First-principles data

| Crystal | Symmetry | Theory | Remark | Magnetic moment [μB/formula unit] |
|---|---|---|---|---|
| InSbO<sub>3</sub> | C2, #5 | r²SCAN+rVV10 | - | 0.00 |
| PbGeTe2 | R3m | PBE | - | 0.00 |
| Eu2CN2O2 | P-3m1 | TM | - | 12.00 |
| LaMn<sub>2</sub> | P4/nmm, #129 | r²SCAN+rVV10 | - | 0.60 |
| MgCuAs | Pnma | HSE06 | - | 0.00 |
| Fe2TiGa | Fm-3m | r2SCAN | - | 3.69 |
| CrPt<sub>4</sub>Au<sub>3</sub> | I4/mmm, #139 | PBEsol | another spin order may be lower | 3.03 |
| Hf<sub>3</sub>Nb<sub>2</sub>Ga<sub>3</sub> | P6<sub>3</sub>/mcm, #193 | PBE | - | 0.00 |
| V<sub>5</sub>O<sub>6</sub> | R-3, #148 | r²SCAN+U | - | 0.00 |
| RbCo(SO<sub>4</sub>)<sub>2</sub> | C2/m, #12 | r²SCAN+U | - | 0.00 |
| CsCuI3 | I4/mmm | r2SCAN | - | 0.00 |
| MgNb2O4 | C2/m | r2SCAN | - | 0.00 |
| Nb<sub>5</sub>O<sub>7</sub> | Cmmm, #65 | r2SCAN | - | 0.00 |
| FeMnCuNi | Pmmm | PBE | not the ground state | 6.30 |
| Bi<sub>2</sub>Hg<sub>3</sub>Se<sub>2</sub>Cl<sub>8</sub> | C2/m, #12 | r2SCAN | - | 0.00 |
| AgVB<sub>2</sub>O<sub>6</sub> | Cmc2<sub>1</sub>, #36 | r2SCAN | - | 0.00 |